Calculated properties

## SrS2 (strontium disulfide) (space group I4/mcm, No. 140)
r2SCAN results
isochoric heat capacity (50 K): 20.4 J/(mol K)
isochoric heat capacity (100 K): 45.6 J/(mol K)
isochoric heat capacity (200 K): 63.3 J/(mol K)
isochoric heat capacity (298 K): 68.7 J/(mol K)
isochoric heat capacity (600 K): 73.2 J/(mol K)
isochoric heat capacity (1000 K): 74.1 J/(mol K)

## CoAuSe2 (space group R-3m)
r2SCAN results
energy above hull: 0.0 meV/atom
cohesive energy: 3.56 eV/atom
states at Fermi level: 0.05 per eV per atom
unenhanced Sommerfeld coefficient: 0.44 mJ/(mol K²)
density: 8.72 g/cm³
formation energy with spin-orbit coupling: -0.250 eV/atom

## C1 Pt1 Ti2 V1 (space group P4/mmm, No. 123)
r2SCAN results
energy above hull: 70 meV/atom
cohesive energy: 6.25 eV/atom
states at Fermi level: 0.52 per eV per atom
unenhanced Sommerfeld coefficient: 6.15 mJ/(mol K²)
density: 8.63 g/cm³
formation energy with spin-orbit coupling: -0.781 eV/atom

## Pt1 Se8 Sn2 V1 (space group P3m1, No. 156), -0.8% uniaxial strain along [0001]
PBEsol+DMFT results
electronic heat capacity coefficient γ: 64.33 mJ/(mol K²)

## C12H8CdN10S2 (space group Aea2)
r2SCAN+rVV10 results
isochoric heat capacity (50 K): 109 J/(mol K)
isochoric heat capacity (100 K): 182 J/(mol K)
isochoric heat capacity (200 K): 274 J/(mol K)
isochoric heat capacity (298 K): 360 J/(mol K)
isochoric heat capacity (600 K): 558 J/(mol K)
isochoric heat capacity (1000 K): 676 J/(mol K)

## amorphous In19Te81
r2SCAN+rVV10 results
remark: a learned potential made the glass
vibrational entropy at 300 K: 6.10 k_B per atom
zero-point energy: 16.9 meV/atom

## InSe (indium monoselenide) (space group I4/mmm, No. 139)
r2SCAN results
energy above hull: 76 meV/atom
cohesive energy: 3.07 eV/atom
states at Fermi level: 0.04 per eV per atom
unenhanced Sommerfeld coefficient: 0.18 mJ/(mol K²)
density: 6.43 g/cm³
measured: InSe (rhombohedral, R3m): density 5.53 g/cm³

## TiSb2 (titanium diantimonide) (space group I4/mcm, No. 140)
a learned potential, harmonic, on a structure that the potential relaxed and DFT didn't results
ratio of the lowest phonon gap's upper edge to its lower (1 if there is no gap) by a learned potential: 1.04
zero-point energy by a learned potential: 29.6 meV per atom
vibrational entropy at 298 K by a learned potential: 104.1 J/(mol K)

## NbSn2 (space group P6222)
r2SCAN results
energy above hull: 34 meV/atom
cohesive energy: 4.40 eV/atom
states at Fermi level: 0.68 per eV per atom
unenhanced Sommerfeld coefficient: 4.80 mJ/(mol K²)
density: 8.83 g/cm³
formation energy with spin-orbit coupling: -0.078 eV/atom
measured: NbSn2 (Fddd): density 8.08 g/cm³

## C1 N2 Ta2 V1 (space group Ama2, No. 40)
PBEsol+DMFT results
electronic heat capacity coefficient γ: 4.314 mJ/(mol K²)

## Ba2 Ge4 Ni2 Sb1 Sn1 (space group Amm2, No. 38)
PBEsol+DMFT results
electronic heat capacity coefficient γ: 9.38 mJ/(mol K²)

## Ga3 Mn2 Ti3 (space group P-62m, No. 189)
r2SCAN results
energy above hull: 109 meV/atom
cohesive energy: 3.94 eV/atom
states at Fermi level: 0.40 per eV per atom
unenhanced Sommerfeld coefficient: 7.52 mJ/(mol K²)
density: 6.23 g/cm³